Calculated properties

Na2In2IrO6 (C2/m); r2SCAN meta-GGA; nearest neighbours (Ir–O): 2.02 Å; nearest neighbours (In–O): 2.17 Å; nearest neighbours (Na–O): 2.38 Å
Ca2MgRh2In3 (Cm); r2SCAN meta-GGA; shear modulus: 28.2 GPa; Young's modulus: 73.8 GPa; Poisson ratio: 0.31; density: 6.13 g/cm³; hydrostatic bulk modulus: 62.5 GPa; universal anisotropy index: 1.1